BiScS2 (C2/c), uniaxial strain ∥ [010]: -2.4%, transverse dimensions constant | GGA-PBEsol | lowest optical phonon at the zone centre (negative if imaginary): 37.57 cm⁻¹
In4LaSr2Ba (R-3m) | r²SCAN | electrons per atom (filled shells, Ba 5p): 5.9 | band centre from the Fermi level (filled shells, Ba 5p): -13.95 eV | electrons per atom (filled shells, La 5d): 2.2 | band centre from the Fermi level (filled shells, La 5d): -1.90 eV | electrons per atom (filled shells, La 4f): 0.1 | band centre from the Fermi level (filled shells, La 4f): -0.78 eV
cesium fluoride (100)/zinc telluride (100) heterointerface | r²SCAN+rVV10 with HSE06 band edges | valence offset (film less substrate): -4.12 eV | conduction offset (film less substrate): 1.19 eV
Zn11PtSr (C2/m) | r²SCAN | unscreened plasma energy of free electrons: 5.38 eV | least unscreened plasma energy over polarisations: 4.48 eV | lowest plasmon: 12.05 eV | plasmonic quality −ε1/ε2 at 633 nm: 0.67 | sunlight absorbed by an opaque piece: 26 % | daylight through a 10 nm film: 21 %